Simulation summary

| crystal | symmetry | case | functional | remark | result |
|---|---|---|---|---|---|
| trigonal Ta3TeI4Br3 | P3m1 | - | r²SCAN+rVV10 | - | energy above hull 0.0 meV/atom; cohesive energy 4.17 eV/atom; density 7.12 g/cm³; formation energy with spin-orbit coupling -0.727 eV/atom |
| Ca3UO6 | P21/c | - | r2SCAN meta-GGA | - | vibrational free energy (50 K) 56 meV/atom; vibrational free energy (100 K) 54 meV/atom; vibrational free energy (200 K) 43 meV/atom; vibrational free energy (298 K) 24 meV/atom; vibrational free energy (600 K) -73 meV/atom; vibrational free energy (1000 K) -258 meV/atom |
| HgZnBr4 | I41/a | - | r²SCAN + SOC | - | valence spin splitting 0.00 meV; valence spin splitting coefficient α 0.00 eV Å; conduction spin splitting 0.00 meV; conduction spin splitting coefficient α 0.00 eV Å |
| tetragonal TiZnSb | P4/nmm | - | r2SCAN meta-GGA | - | mean Bader basin volume (Ti) 12.2 Å³; mean Bader basin volume (Zn) 16.2 Å³; mean Bader basin volume (Sb) 28.8 Å³ |
| Sc2Pt2Ga | - | thin (100)-oriented layer, about 8 Å thick (on the ordered crystal's own axes), with Al for the outermost Ga | optB88-vdW | - | work function 4.50 eV |
| a-Si–Mg–Ti–O (22.1 at.% Si, 14.1 at.% Mg, 1.9 at.% Ti and 62 at.% O) | - | - | a learned potential | - | density 2.539 g/cm³; number density 74.805 atoms/nm³; mean coordination of the cations 4.322 |
| α-quartz silica | P3_221 | Mg_Si-B_Si pair | r2SCAN meta-GGA | - | transition level above valence band (0/-1) 2.36 eV; transition level above valence band (-1/-2) 2.42 eV |
| BaCaAg2Te2F2 | P4mm | - | r2SCAN meta-GGA | - | hole mass (harmonic mean over directions) 0.512 m_e |
| hexagonal Fe4C2AsSe | P-6m2 | - | GAM | doubtful: it relaxed to a cell whose proportions differ from the given one's by over 8% | volume 11.5 Å³/atom |
| monoclinic Sc4Ru2Sn5 | P2/m | - | r2SCAN meta-GGA | - | states at the Fermi level 0.51 per eV per atom |
| triclinic C8H9NOS | P-1 | - | r²SCAN+rVV10 | - | energy above hull 189 meV/atom; cohesive energy 4.80 eV/atom; density 1.45 g/cm³ |
| α-FeSi2 on BP(110) | - | - | r²SCAN with HSE06 band edges | this method failed a lab check: a barrier's change between two contacts on one III–V crystal; this method failed a lab check: a barrier's change between two nitrides or other such compounds on Si or Ge | electron barrier 1.15 eV; hole barrier 0.792 eV |
| monoclinic Ni2Cu2Zn | C2/m | - | r2SCAN meta-GGA | - | states at the Fermi level per eV per atom of its element (Ni 3d) 0.94; states at the Fermi level per eV per atom of its element (Cu 3d) 0.13; states at the Fermi level per eV per atom of its element (Zn 3d) 0.011 |
| tetragonal Ni9Zn2Sb | P4/mmm | V_Ni[0] center (site 2 of 4), 48-atom cell | r²SCAN+rVV10 | - | density of states within about 0.4 eV of the Fermi level 0.778 states/eV per atom; spin polarisation near the Fermi level -47.30 %; net spin moment of the cell 11.41 μB; largest spin moment on one atom 0.585 μB |
| tetragonal MgZrRh | P4/nmm | - | r2SCAN meta-GGA | - | plasma frequency 3.59 eV; rms Fermi velocity 4.29 ×10⁵ m/s; resistivity times mean free path 17.4 ×10⁻¹⁶ Ω m²; lowest plasma frequency 2.91 eV; highest plasma frequency 3.88 eV; resistivity times mean free path along best axis 15.4 ×10⁻¹⁶ Ω m² |
| orthorhombic La2Ru2Al | Cmce | ruthenium-99 Mössbauer spectra | r2SCAN meta-GGA | - | isomer shift against Ru metal (Ru) -0.11 mm/s; quadrupole coupling (Ru) -1.26 mm/s; field gradient Vzz (Ru) -16.2 ×10²¹ V/m²; field gradient's asymmetry (Ru) 0.55 |